First-principles data

formula  space group  theory  result
Sc<sub>6</sub>SbSe<sub>5</sub>  C2/m  DFT-r2SCAN  occupation n_3d per Sc atom 1.9; centre of gravity of the occupied Sc 3d states with respect to the Fermi energy -3.18 eV; occupation n_5s per Sb atom 1.6; centre of gravity of the occupied Sb 5s states with respect to the Fermi energy -10.36 eV; occupation n_5p per Sb atom 4.1; centre of gravity of the occupied Sb 5p states with respect to the Fermi energy -3.16 eV
AgGaSn2  P4/mmm  DFT-r2SCAN  occupation n_4d per Ag atom 9.8; centre of gravity of the occupied Ag 4d states with respect to the Fermi energy -5.18 eV; occupation n_4s per Ga atom 1.5; centre of gravity of the occupied Ga 4s states with respect to the Fermi energy -4.90 eV; occupation n_4p per Ga atom 1.6; centre of gravity of the occupied Ga 4p states with respect to the Fermi energy -4.46 eV
Cs<sub>2</sub>RbHg<sub>2</sub>Br<sub>7</sub>  I4/mmm  r2SCAN+rVV10  occupation n_5p per Cs atom 6.0; occupied Cs 5p band center relative to the valence band maximum -7.34 eV; occupation n_4p per Rb atom 6.0; occupied Rb 4p band center relative to the valence band maximum -9.82 eV; occupation n_5d per Hg atom 10; occupied Hg 5d band center relative to the valence band maximum -6.04 eV
HfNi<sub>12</sub>Al<sub>3</sub>  P4/mmm  DFT-r2SCAN  occupation n_5d per Hf atom 3.3; centre of gravity of the occupied Hf 5d states with respect to the Fermi energy -3.25 eV; occupation n_3d per Ni atom 8.9; centre of gravity of the occupied Ni 3d states with respect to the Fermi energy -2.05 eV; occupation n_3p per Al atom 2.4; centre of gravity of the occupied Al 3p states with respect to the Fermi energy -4.33 eV
LaF<sub>3</sub>  Pnma  DFT-r2SCAN  occupation n_5d per La atom 0.9; occupied La 5d band center relative to the valence band maximum -1.96 eV; occupation n_4f per La atom 0.2; occupied La 4f band center relative to the valence band maximum -1.24 eV; occupation n_2p per F atom 5.5; occupied F 2p band center relative to the valence band maximum -1.15 eV
Ca<sub>2</sub>InRuO<sub>6</sub>  P2<sub>1</sub>/c  DFT-r2SCAN  occupation n_2p per O atom 5.0; occupied O 2p band center relative to the valence band maximum -2.67 eV
LuOsB<sub>2</sub>  Pnma  DFT-r2SCAN  occupation n_5d per Lu atom 2.2; centre of gravity of the occupied Lu 5d states with respect to the Fermi energy -3.42 eV; occupation n_4f per Lu atom 14; centre of gravity of the occupied Lu 4f states with respect to the Fermi energy -4.20 eV; occupation n_5d per Os atom 6.7; centre of gravity of the occupied Os 5d states with respect to the Fermi energy -3.41 eV
Sr<sub>2</sub>AgF<sub>6</sub>  P-1  DFT-r2SCAN  occupation n_4d per Ag atom 9.3; occupied Ag 4d band center relative to the valence band maximum -2.11 eV; occupation n_2p per F atom 5.7; occupied F 2p band center relative to the valence band maximum -2.34 eV